Simulation summary

Formula; Symmetry; Case; Functional; Result
FrAlN4H8; No. 85; -; r²SCAN+rVV10; distance to the next valence band 0.00 eV
PtLa2BaO5; No. 127; Y_Ba; r²SCAN with HSE06 band edges; emission width at 300 K (hole capture at charge 0) 0.69 eV